formula, symmetry, theory, field gradient Vzz (Pd) [×10²¹ V/m²], field gradient's asymmetry (Pd), quadrupole coupling size (Pd) [MHz], highest NQR line (Pd) [MHz]
Sc5Pd2In4, Pbam, r²SCAN, 9.74, 0.30, 155, 45.8